Computed values

Cl6GeRb2 (Fm-3m, No. 225)
functional: r²SCAN+rVV10
energy above the convex hull: 0.0 meV/atom
cohesive energy of the solid: 3.22 eV per atom
crystal density: 3.20 g/cm3

Cu6La4MgS10 (P-1, No. 2)
functional: DFT (r2SCAN)
elastic tensor component C11: 102 GPa
elastic tensor component C12: 59.0 GPa
elastic tensor component C13: 55.4 GPa
elastic tensor component C22: 151 GPa
elastic tensor component C23: 55.8 GPa
elastic tensor component C33: 130 GPa

TlNO3-III (Pnma), (100) surface, ending in O over O and NO2
functional: DFT (r2SCAN)
offset of occupied surface levels above the VB edge: 0.12 eV
energy of the lowest unoccupied surface state below the CBM: 0.13 eV
average surface stress (f_xx + f_yy)/2 (positive in tension): 0.2 N/m

NaSc3Te4 (I4/mmm, No. 139)
functional: r²SCAN+rVV10
rigidity modulus: 35 GPa
Young's modulus: 88 GPa

NaRhZrO4 (Imma), O vacancy, site 8h at 0 0.05 0.25, in the growth that favours it most
functional: r²SCAN with HSE06 band edges
remark: further charges may be stable
defect formation energy at mid-gap: 2.02 eV

Ba2Ge3Pd4Zn (P-4m2, No. 115)
functional: DFT (r2SCAN)
ε_2 at 0.5 eV excluding the intraband (Drude) term: 73
ε_2 at 0.75 eV excluding the intraband (Drude) term: 51
ε_2 at 1 eV excluding the intraband (Drude) term: 32
ε_2 at 1.25 eV excluding the intraband (Drude) term: 21
ε_2 at 1.5 eV excluding the intraband (Drude) term: 18
ε_2 at 2 eV excluding the intraband (Drude) term: 13

O15P3ReSi2 (P-1, No. 2)
functional: DFT (r2SCAN)
effective electron mass at 14° to the a direction: 13 m0
electron effective mass m_e* at 9° from c: 50 m0

Ca3Mg3Ni4O12 (Cmmm, No. 65)
functional: PBEsol+DMFT
largest persistent d-electron local moment in the paramagnet: 1.046 μ_B
maximum instantaneous local moment of a d shell: 1.440 μ_B

Bi2CaPd7 (I4/mmm, No. 139)
functional: DFT (r2SCAN)
absolute value of eQV_zz/h at the bismuth nucleus: 229 MHz
position of the highest-frequency peak in the bismuth NQR spectrum: 38.2 MHz

filled β-cristobalite-type CsN2Ta
functional: DFT (r2SCAN)
electron band mass: 0.39 m0

BiCu2O2(PO4) (Pnma)
functional: r²SCAN+U
theoretical energy gap: 2.04 eV

VN on diamond(111)
functional: r²SCAN with HSE06 band edges
remark: this method failed its lab check
electron Schottky barrier: 4.29 eV
hole Schottky barrier: 1.00 eV

C2Mo2Ti (C2/c, No. 15)
functional: DFT (r2SCAN)
reflectance at 450 nm: 51 %
reflectance at 550 nm: 54 %
reflectance at 633 nm: 55 %
reflectance at 650 nm: 56 %

amorphous SnO2–ZnO (56 mol% SnO2, 44 mol% ZnO)
functional: r²SCAN with HSE06's shift
remark: a learned potential made the glass
refractive index at a wavelength of 633 nm: 2.084

Ca3Se4Sr (Cmmm, No. 65)
functional: r²SCAN+rVV10
elastic tensor component C11: 96.5 GPa
elastic tensor component C12: 18.1 GPa
elastic tensor component C13: 41.0 GPa
elastic tensor component C22: 119 GPa
elastic tensor component C23: 18.3 GPa
elastic tensor component C33: 95.9 GPa

N4Nb2TaTi (P4mm, No. 99), (110) slab, 6.5 Å slab
functional: DFT-PBEsol
E_vac − E_F: 3.00 eV

Ba6BiP3 (P21/m, No. 11)
functional: r²SCAN+rVV10
avg. Bader vol. (Ba): 33.1 Å³
avg. Bader vol. (Bi): 60.8 Å³
avg. Bader vol. (P): 47.4 Å³

IGZO (R3m, No. 160), Se-for-O substitution, 3a (0, 0, 0.36)
functional: r²SCAN with HSE06 band edges
remark: further charges may be stable
E_ZPL (electron capture, initial charge +1): 1.79 eV
Franck-Condon shift d_FC for capture of an electron by a center of charge +1: 0.71 eV
average phonon energy for electron capture in charge state +1: 49 meV
Huang–Rhys factor S (lower bound, electron capture, q = +1): 14.4
classical electron capture barrier ΔE_b (initial charge +1): 0.42 eV
PL band maximum ħω_max for radiative capture of a CBM electron in charge state +1: 1.09 eV

RbDy(SeO4)2 (P-3)
functional: DFT (r2SCAN)
O 2p electron count per atom (filled states): 4.9
occupied O 2p band centre relative to the VBM: -1.86 eV

Fe4Ge2Ni (R-3m, No. 166)
functional: DFT (r2SCAN)
plasma energy: 5.63 eV
rms electron group velocity at E_F: 6.60 ×10⁵ m/s
ρ_0 × λ: 10.9 ×10⁻¹⁶ Ω m²
lowest plasma frequency ω_p: 4.92 eV
largest principal value of ω_p: 5.95 eV
best-axis ρλ: 9.44 ×10⁻¹⁶ Ω m²

LiCdF3 (P6322)
functional: DFT (r2SCAN)
nearest-neighbour bond length d(Li–F): 1.99 Å
nearest-neighbour bond length d(Cd–F): 2.24 Å

molybdenum sulfoselenide (P-3m1, No. 164)
functional: r²SCAN+rVV10
crystal density: 5.92 g/cm3
energy relative to the most stable decomposition products: 10 meV/atom
cohesive energy of the solid: 4.77 eV per atom

CaLaPt2 (Amm2, No. 38)
functional: DFT (r2SCAN)
ΔH_f: -1.16 eV per atom

Ni3SbZn2 (P-3m1, No. 164)
functional: DFT (r2SCAN)
average imaginary part of the interband relative permittivity (800–2500 nm): 14

Co3Ni (Pm-3m, No. 221), (111) slab, top layer Co3Ni, then Co3Ni
functional: DFT (r2SCAN)
shift of the outer Co atoms toward the vacuum, relative to the slab midplane: -0.07 Å
shift of the outer Ni atoms toward the vacuum, relative to the slab midplane: 0.01 Å

BaClF2Li (Cmcm, No. 63)
functional: DFT (r2SCAN)
theoretical energy gap: 7.04 eV

AlCr4S8Zn (F-43m, No. 216)
functional: DFT (r2SCAN)
reflectance at 450 nm: 30 %
reflectance at 550 nm: 29 %
reflectance at 633 nm: 25 %
reflectance at 650 nm: 25 %

C24H20Cl2N4 (P-1, No. 2)
functional: r²SCAN+rVV10
Cl 3p electron count per atom (filled states): 5.0
occupied Cl 3p band centre relative to the VBM: -3.18 eV

anti-Ruddlesden-Popper Ca4P2O(001) covered by C-type lutetium oxide (100)
functional: r²SCAN+rVV10
ideal work of separation: 1.77 J m⁻²
shortest film–substrate distance: 2.15 Å
interface dipole barrier: -1.30 eV

B4Mn2W (Immm, No. 71)
functional: DFT-PBEsol
ω_p for majority-spin electrons: 2.8 eV
majority-spin density of states at the Fermi level: 0.10 per eV per atom
majority-spin electron–phonon coupling constant λ: 0.13
electron–phonon transport coupling constant λ_tr for majority-spin carriers: 0.15
spin-resolved plasma frequency (minority channel): 3.5 eV
minority-spin DOS at E_F: 0.21 per eV per atom

NiCoO2 (R-3m), +2.4% biaxial strain in the (0001) plane
functional: DFT (r2SCAN)
lowest optical phonon frequency at Γ (imaginary shown as negative): 195.5 1/cm

FH2Na3 (P-3m1, No. 164)
functional: DFT (r2SCAN)
energy above the convex hull: 5 meV/atom
cohesive energy of the solid: 2.63 eV per atom
crystal density: 1.90 g/cm3